* TlTaOBr4 in C2: r2SCAN+rVV10 hole effective mass at 4° from the c axis 0.31 m_0, hole effective mass at 4 degrees from the direction perpendicular to the bc plane 1.4 m_0, effective hole mass parallel to b 1.9 m_0
* Cs3SbCl2F6 in C2/m: DFT (r2SCAN) m_h* along c 6.7 m_0, effective hole mass parallel to b 14 m_0, a-axis hole effective mass 21 m_0
* KCuGaF6 in P21/c: DFT (r2SCAN) effective hole mass parallel to b 35 m_0, a-axis hole effective mass 35 m_0
* Na2CdPtO4 in P2/m: DFT (r2SCAN) effective hole mass parallel to b 0.81 m_0, m_h* along c 1.4 m_0
* CsCdFe2Cl8 in P-1: r2SCAN+U+rVV10 hole effective mass at 2 degrees from the direction perpendicular to the bc plane 11 m_0, [011] hole mass 26 m_0
* Ca2(BO3)Cl in P21/c: DFT (r2SCAN) effective hole mass parallel to b 3.1 m_0, hole effective mass m_h* normal to the (001) plane 9.1 m_0, a-axis hole effective mass 9.7 m_0
* La4Cu4O4Se3S in P4mm: DFT (r2SCAN) m_h* (ab plane) 0.69 m_0, m_h* along c 3.6 m_0
* Cs2Ce2S5 in Cmce: r2SCAN+rVV10 m_h* along c 1.2 m_0, effective hole mass parallel to b 1.2 m_0
* indium fluoride in Pnma: DFT (r2SCAN) effective hole mass parallel to b 3.0 m_0, a-axis hole effective mass 4.3 m_0, m_h* along c 4.7 m_0
* C12H8Br2N2O2 in P21/c: r2SCAN+rVV10 effective hole mass parallel to b 2.0 m_0
* MoSi2O6 in C2/c: r2SCAN+U effective mass of holes at 20° to the a-axis 3.3 m_0, effective hole mass parallel to b 5.4 m_0, effective mass of holes at 20° to the ab-plane normal 6.8 m_0
* Mn3TiO6 in P1: r2SCAN+U hole eff. mass (18° from [1−11]) 2.7 m_0, hole eff. mass (6° from [10−1]) 3.5 m_0, hole eff. mass (2° from [111]) 9.8 m_0